DFT results

FNa<sub>5</sub>O<sub>16</sub>Si<sub>4</sub>Sm<sub>4</sub> (space group I-4)
functional: HSE06
remark: 4f levels left out
calculated smallest direct gap: 6.51 eV

GeSe<sub>4</sub>Sr<sub>3</sub> (space group Pmn2<sub>1</sub>)
functional: HSE06
calculated smallest direct gap: 2.51 eV
calculated fundamental gap including spin–orbit effects: 2.49 eV

Br<sub>4</sub>LiSrTl (space group P2<sub>1</sub>/m)
functional: HSE06
calculated smallest direct gap: 5.18 eV
calculated fundamental gap including spin–orbit effects: 4.54 eV
calculated lowest direct bandgap including spin-orbit interaction: 4.78 eV

Sr3CoScO6 (space group R-3c)
functional: r2SCAN+U
calculated smallest direct gap: 3.24 eV

HfNi<sub>4</sub>Sb<sub>4</sub>Ti<sub>2</sub> (space group I-42m)
functional: HSE06
calculated smallest direct gap: 1.41 eV
calculated fundamental gap including spin–orbit effects: 0.87 eV
calculated lowest direct bandgap including spin-orbit interaction: 1.39 eV

W4PCl11 (space group P1)
functional: HSE06
calculated smallest direct gap: 1.33 eV

Cs<sub>2</sub>GaLi<sub>3</sub>O<sub>4</sub> (space group Ibam)
functional: HSE06
calculated smallest direct gap: 5.54 eV
calculated fundamental gap including spin–orbit effects: 5.51 eV

B<sub>6</sub>GaO<sub>18</sub>Sr<sub>6</sub>Y (space group R-3)
functional: HSE06
calculated smallest direct gap: 6.60 eV
calculated fundamental gap including spin–orbit effects: 6.53 eV